First-principles data

LiPtGa2 [Fm-3m, cubic]
functional: PET-OMAD-S (machine-learned potential)
frequency of the lowest Γ-point optical mode (negative values denote imaginary frequencies): 137.7 1/cm
orientation-averaged linear thermal expansion coefficient αL(300 K): 15.91 ×10⁻⁶ K⁻¹
thermodynamic Grüneisen parameter γth at 300 K: 1.951
Cp at 300 K: 94.76 J/(mol K)
entropy (298.15 K): 136.76 J/(mol K)

trilithium arsenide (Li3As) [P6_3/mmc, hexagonal]
functional: PBEsol
frequency of the lowest Γ-point optical mode (negative values denote imaginary frequencies): 83.55 1/cm
orientation-averaged linear thermal expansion coefficient αL(300 K): 21.88 ×10⁻⁶ K⁻¹
linear thermal expansion coefficient perpendicular to the c axis at 300 K: 24.61 ×10⁻⁶ K⁻¹
linear thermal expansion coefficient parallel to the c axis at 300 K: 16.42 ×10⁻⁶ K⁻¹
thermodynamic Grüneisen parameter γth at 300 K: 1.063
Cp at 300 K: 86.96 J/(mol K)

TiAlN2 [P-4m2, tetragonal]
functional: PET-OMAD-S (machine-learned potential)
frequency of the lowest Γ-point optical mode (negative values denote imaginary frequencies): 268.2 1/cm
orientation-averaged linear thermal expansion coefficient αL(300 K): 3.102 ×10⁻⁶ K⁻¹
thermodynamic Grüneisen parameter γth at 300 K: 0.701
Cp at 300 K: 70.40 J/(mol K)
entropy (298.15 K): 58.00 J/(mol K)

Ga2PSb [P-4m2, tetragonal]
functional: PBEsol
frequency of the lowest Γ-point optical mode (negative values denote imaginary frequencies): 69.35 1/cm
orientation-averaged linear thermal expansion coefficient αL(300 K): 6.093 ×10⁻⁶ K⁻¹
linear thermal expansion coefficient perpendicular to the c axis at 300 K: 6.366 ×10⁻⁶ K⁻¹
linear thermal expansion coefficient parallel to the c axis at 300 K: 5.546 ×10⁻⁶ K⁻¹
thermodynamic Grüneisen parameter γth at 300 K: 0.746
Cp at 300 K: 92.40 J/(mol K)